## BaNiRuP2 (barium nickel ruthenium phosphide) (space group I-4m2, No. 119)
r²SCAN results
principal component of the electric field gradient at the phosphorus site: 1.93 ×10²¹ V/m²
EFG asymmetry (P): 0.58

## BaCaSiS4 (space group P2_1/m, No. 11), hole carriers
HSE06 with spin–orbit coupling results
Seebeck coefficient at 600 K and a carrier concentration of 1e+18 cm⁻³: 669 uV/K
Seebeck coefficient at 600 K and a carrier concentration of 1e+19 cm⁻³: 471 uV/K
Seebeck coefficient at 600 K and a carrier concentration of 1e+20 cm⁻³: 276 uV/K
Seebeck coefficient at 600 K and a carrier concentration of 1e+21 cm⁻³: 103 uV/K

## a-Si33.33O66.67, point defect Br(O), arithmetic mean over sites
HSE results
remark: this method missed its lab check; a learned potential made the glass; HSE06 spreads holes too much in silica; only 1 of 6 sites gave a value
vertical charge transition level above the VBM, charge 0 to +1: 2.50 eV
energy separation from the vertical 0 → +1 level up to the conduction band edge: 5.06 eV
vertical charge transition level above the VBM, charge 0 to -1: 7.49 eV
energy separation from the vertical 0 → -1 level up to the conduction band edge: 0.07 eV

## CuHg3AlO5 (copper mercury aluminum oxide) (space group P2_1/c, No. 14)
r2SCAN+rVV10 results
volumetric mass density: 9.80 g/cm³
decomposition energy ΔE_d (compound minus competing phases): 80 meV per atom
E_coh: 3.58 eV atom⁻¹
DOS at the Fermi level: 0.10 per eV per atom

## ZrV6Mn2 (space group C2/m)
PET-OMat-S (machine-learned potential) results
volume: 13.7 A^3/atom

## Ni3SiO5 (space group R-3m)
r2SCAN+U results
calculated E_gap: 3.17 eV

## C10H8I2N2Pt (space group C2/c, No. 15), under 6 GPa pressure
rVV10 results
remark: doubtful
hole effective mass m_h* harmonically averaged over directions: 1.864 mₑ

## Y2ScAl intermetallic (space group Imm2, No. 44)
r²SCAN results
absorption cross section per unit volume of a small sphere in water from 400 to 700 nm: 18 μm²/μm³
absorption cross section per unit volume of a small sphere in water from 700 to 1350 nm: 5.9 μm²/μm³

## amorphous Ga2O3, Mo on Ga's site, mean over sites
HSE results
remark: this method missed its lab check; a learned potential made the glass
vertical charge transition level above the VBM, charge +3 to +2: 3.01 eV
energy separation from the vertical +3 → +2 level up to the conduction band edge: 0.74 eV
vertical charge transition level above the VBM, charge +2 to +3: 0.55 eV
energy separation from the vertical +2 → +3 level up to the conduction band edge: 3.20 eV
vertical charge transition level above the VBM, charge +1 to +2: 1.18 eV
energy separation from the vertical +1 → +2 level up to the conduction band edge: 2.57 eV

## Mo4Co3Ni3 (space group P3m1)
r²SCAN results
magnetic moment per atom: 0.65 Bohr magnetons per atom

## Ca5MgMn2As2F10 (space group R-3m, No. 166)
r2SCAN+U results
calculated E_gap: 1.70 eV

## C4H4N2 (space group P2_1/c, No. 14)
r2SCAN+rVV10 results
ΔE_hull: 266 meV per atom
E_coh: 4.91 eV atom⁻¹
volumetric mass density: 1.40 g/cm³